Computed values

KCeSe4 (No. 125)
functional: PET-OMat-S (machine-learned potential)
cell volume: 346.2 Å³
number of formula units Z: 2

BiCl2F (No. 123)
functional: PET-MAD-S 1.6 (machine-learned potential)
unit-cell volume: 132.1 Å³
number of atoms in the cell: 4